Compound  Symmetry  Method  Result
tin(IV) sulfide (SnS2)  #227  r2SCAN+rVV10  unit cell volume 1114 Å³; number of formula units Z 16; volume per atom 23.21 Å³
Al31 As24 Nb1 Sb8  #160  r2SCAN+rVV10  cell volume V (hexagonal axes, Z = 3) 4679 Å³
CaAl2Si2-type BaMg2As2  -  PBE+D3(BJ)  unit cell volume (5 atoms) 131.7 Å³; volume per atom 26.34 Å³
bismuth antimonide (BiSb)  #160  PBE+D3(BJ)  volume of the conventional unit cell (hexagonal axes) 197.6 Å³; number of atoms in the cell 6
ramsdellite titania  -  r2SCAN+rVV10  unit-cell volume (12 atoms) 133.3 Å³; volume per atom 11.11 Å³
MgLu2SiO6  R-3  PET-OMat-S (machine-learned potential)  volume of the conventional unit cell (hexagonal axes) 311.5 Å³; number of atoms in the cell 30
Al1 La1 S1 Se1  #6  HSE06  cell volume 94.49 Å³; number of formula units Z 1; volume per atom 23.62 Å³
Mg7 Sn1  #187  SCAN  unit cell volume (Z = 1) 180.1 Å³